Simulation summary

We ran r2SCAN on CaPt2Zn5 in Immm, No. 71 and found that its plasma frequency is 5.78 eV, its rms Fermi velocity is 7.79 ×10⁵ m/s, its resistivity times mean free path is 12.1 ×10⁻¹⁶ Ω m², its lowest plasma frequency is 5.65 eV, its highest plasma frequency is 5.87 eV and its resistivity times mean free path along best axis is 11.8 ×10⁻¹⁶ Ω m².
We ran HSE06 on Tl4PaS4 in C2/m, No. 12 and found that its calculated least direct gap is 1.59 eV.